DFT results

| Crystal | Symmetry | Case | measured | Functional | Remark | Result |
|---|---|---|---|---|---|---|
| tetragonal AsLaSe | I4/mmm | - | - | r2SCAN+rVV10 | - | band centre from the Fermi level (filled shells, As 4p) -2.20 eV; electrons per atom (filled shells, Se 4p) 4.6; band centre from the Fermi level (filled shells, Se 4p) -2.06 eV |
| cubic F₆Fr₂LiSc | Fm3̄m | - | - | DFT-r2SCAN | - | distance to the next valence band 0.00 eV |
| hexagonal Si₃Ti₅ | P6₃/mcm | - | density = 4.32 g/cm³ (hexagonal, theoretical density) | DFT-r2SCAN | - | density 4.38 g/cm³; energy above competing phases -37 meV/atom; cohesive energy 5.48 eV/atom; states at Fermi level 0.49 per eV per atom |
| BaCa2ZnS4 | Cmcm | - | - | DFT-r2SCAN | - | formation energy -2.06 eV/atom |
| rhombohedral Al₃Ni₄Si | R3 | - | - | DFT-r2SCAN | - | states at the Fermi level 0.24 per eV per atom |
| tetragonal In₃PdPt₁₂ | P4/mmm | - | - | DFT-r2SCAN | - | volume 15.9 Å³/atom |
| monoclinic C₃Nb₂V₂ | C2/m | - | - | DFT-r2SCAN | - | shear modulus 145 GPa; Young's modulus 362 GPa |
| cubic Mo₃W | Fm3̄m | - | - | DFT-r2SCAN | - | rms displacement along one axis at 0 K (W) 0.026 Å; rms displacement along one axis at 0 K (Mo) 0.030 Å |
| SiS2 | Pnnm | - | SiS2 (Ibam): cohesive energy = 4.21 eV per atom (heats of formation) | AFQMC | - | cohesive energy 4.021 eV/atom |
| monoclinic AlGaLi₂S₂Se₂ | C2 | lattice fixed to that of Li₂InAlSe₂S₂ | - | DFT-HSE06 | without LO-TO splitting | highest zone-center phonon frequency 413 cm-1 |
| orthorhombic H₄MgRb₂ | Pnma | p-type conduction | - | HSE06 + spin-orbit coupling | - | Seebeck coefficient at 900 K (doping 1e+18 per cm³) 767 μV/K; Seebeck coefficient at 900 K (doping 1e+19 per cm³) 568 μV/K; Seebeck coefficient at 900 K (doping 1e+20 per cm³) 370 μV/K; Seebeck coefficient at 900 K (doping 1e+21 per cm³) 174 μV/K |
| orthorhombic Ba₃CaSr₄ | Immm | - | - | DFT-r2SCAN | - | nearest neighbours (Ba–Ca) 4.16 Å; nearest neighbours (Sr–Sr) 4.20 Å |